We ran r2SCAN meta-GGA on Na2Cu2Si4O11 in P-1 and found that its net magnetization is 0.0 Bohr magnetons per atom.
We ran TM on orthorhombic PtCo2NiGe2 in No. 25 and found that its net magnetization is 0.3 Bohr magnetons per atom.
When Ba2GaSe3 in C2 is calculated with r2SCAN meta-GGA, the net magnetization is 0.0 Bohr magnetons per atom.
We ran r2SCAN meta-GGA on La2ZnO4 in I4/mmm and found that its net magnetization is 0.0 Bohr magnetons per atom.
We ran r2SCAN+U+rVV10 on TlMnInBr6 in P-31c and found that its net magnetization is 0.0 Bohr magnetons per atom.
When orthorhombic TlYMgS3 in No. 63 is calculated with r2SCAN+rVV10, the net magnetization is 0.0 Bohr magnetons per atom.
We ran r2SCAN meta-GGA on wurtzite BP and found that its net magnetization is 0.0 Bohr magnetons per atom.
We ran r2SCAN meta-GGA on Co3Ir in P2/c and found that its net magnetization is 1.5 Bohr magnetons per atom.